Calculated properties

Crystal  Symmetry  Functional  Remark  Result
monoclinic H6 Ni1 O6 Sn1  P2_1  r2SCAN+U  -  unit cell volume (Z = 2) 223.7 Å³
rhombohedral Al4 Cu1 Ga1 O8  R3m  SevenNet-0 (machine-learned potential)  -  unit cell volume (hexagonal axes) 412.4 Å³; number of formula units Z 3
cubic Au1 Ca2 Sb1  Fm-3m  MS2  -  unit cell volume 416.2 Å³; number of formula units Z 4
orthorhombic Au2 Ca4 P4 Pd1 Pt1  Imm2  HSE06  -  unit cell volume 491.5 Å³; number of formula units Z 2
TaMn4Cr  Amm2  r2SCAN  doubtful  unit cell volume 176.7 Å³; number of formula units Z 2; volume per atom 14.72 Å³
orthorhombic Cd1 Ge1 O4 Zn1  Pmc2_1  CHGNet 0.3.0 (machine-learned potential)  -  unit cell volume 155.6 Å³; number of formula units Z 2; volume per atom 11.11 Å³
triclinic B1 Ga1 O5 Si1  P1  r2SCAN  -  unit cell volume (Z = 10) 838.4 Å³
tetragonal Nb3 Ni2  I4/mmm  r2SCAN  -  unit cell volume 150.9 Å³; number of formula units Z 2
trigonal C1 Zn2  P-3m1  HSE06  -  unit cell volume (3 atoms) 41.02 Å³; volume per atom 13.67 Å³
BaNd4Os5Si15  I4  r2SCAN  -  unit cell volume 912.5 Å³; number of formula units Z 2
Cd4S3Se  Cm  PBE  -  unit cell volume 432.1 Å³; number of atoms in the cell 16
monoclinic Hg1 O1 Sc1 Se1  C2/m  WC  -  unit cell volume (Z = 4) 291.9 Å³